DFT results

cubic Pd2AuSn [Fm-3m] / r2SCAN / volume of the conventional unit cell (16 atoms) 269.3 Å³ / volume per atom 16.83 Å³
orthorhombic LaCoGa4 [Pmma] / PBE / volume of the conventional unit cell (Z = 2) 219.7 Å³
tetragonal LaCu2Ga2 [I4/mmm] / r2SCAN+rVV10 / volume of the conventional unit cell (Z = 2) 181.6 Å³
dhcp Pd [P63/mmc] / EAM (force field) / volume of the conventional unit cell 59.10 Å³ / number of atoms in the cell 4
monoclinic Na3BN2 [C2/m] / r2SCAN / volume of the conventional unit cell 164.5 Å³ / number of formula units Z 2 / volume per atom 13.71 Å³
trigonal Hf2N2Se [P-3m1] / r2SCAN / volume of the conventional unit cell 74.87 Å³ / number of formula units Z 1 / volume per atom 14.97 Å³
Ba3IrO5 [Immm] / r2SCAN / volume of the conventional unit cell 300.1 Å³ / number of atoms in the cell 18
tetragonal V8Hg [I4/mmm] / PET-MAD-S 1.6 (machine-learned potential) / volume of the conventional unit cell 254.3 Å³ / number of formula units Z 2
hexagonal CuCNSe [P63mc] / PBEsol / volume of the conventional unit cell (8 atoms) 153.8 Å³
Pd2RuO6 [P42/mnm] / r2SCAN / volume of the conventional unit cell (18 atoms) 192.2 Å³
rock-salt BaO [Fm-3m] / PBEsol / volume of the conventional unit cell 165.4 Å³ / number of formula units Z 4
tetragonal RuWO5 [P4/nmm] / PBEsol / volume of the conventional unit cell 290.4 Å³ / number of formula units Z 2
LuBiO4 [I41/a] / HSE06+D3 / volume of the conventional unit cell (Z = 4) 297.1 Å³ / volume per atom 12.38 Å³
cuprite Cu2O / LDA / volume of the conventional unit cell 72.33 Å³ / number of atoms in the cell 6
orthorhombic CsDyZnSe3 [Cmcm] / r2SCAN+rVV10 / volume of the conventional unit cell 707.5 Å³ / number of formula units Z 4
trigonal InAl3As2Sb2 [P3m1] / PBEsol / volume of the conventional unit cell 217.2 Å³ / number of formula units Z 1 / volume per atom 27.15 Å³
rhombohedral WMoSi [R3m] / r2SCAN / volume of the conventional unit cell (hexagonal axes) 134.5 Å³ / number of formula units Z 3
TiO2 (anatase) / MACE-MPA-0 (machine-learned potential) / volume of the conventional unit cell 141.7 Å³ / number of formula units Z 4
RhAuBi4 [P4/mmm] / r2SCAN+rVV10 / volume of the conventional unit cell (Z = 1) 158.1 Å³
CdZnO2 [P4/nmm] / rev-vdW-DF2 / volume of the conventional unit cell 114.6 Å³ / number of formula units Z 2
hexagonal Ta2Nb2CN3 [P-6m2] / PBE / volume of the conventional unit cell (Z = 1) 88.47 Å³ / volume per atom 11.06 Å³
omega-phase Ti / PET-OMAD-S (machine-learned potential) / volume of the conventional unit cell 49.36 Å³ / number of atoms in the cell 3
Rh7Al [Fm-3m] / optB88-vdW / volume of the conventional unit cell (32 atoms) 447.0 Å³
orthorhombic CoSi2 [Cmce] / HSE06 / volume of the conventional unit cell (24 atoms) 289.6 Å³
cubic BiScO3 [Pm-3m] / PBEsol / volume of the conventional unit cell (Z = 1) 65.07 Å³
rhombohedral TaSeS [R3m] / rev-vdW-DF2 / volume of the conventional unit cell (hexagonal axes) 185.3 Å³ / number of atoms in the cell 9
orthorhombic Cu2BeSiS4 [Pmn21] / r2SCAN / volume of the conventional unit cell (Z = 2) 265.6 Å³ / volume per atom 16.60 Å³
Cu4ZnAl [P-1] / r2SCAN / volume of the conventional unit cell 73.57 Å³ / number of atoms in the cell 6
cubic FeO [Fm-3m] / revPBE / volume of the conventional unit cell (8 atoms) 80.32 Å³
tetragonal Ru2PtNiAl4 [P4mm] / HSEsol / volume of the conventional unit cell 102.9 Å³ / number of formula units Z 1
WMnFe [Imma] / r2SCAN / volume of the conventional unit cell 153.5 Å³ / number of formula units Z 4 / volume per atom 12.79 Å³
HfVTc [Imma] / r2SCAN / volume of the conventional unit cell (12 atoms) 196.6 Å³ / volume per atom 16.38 Å³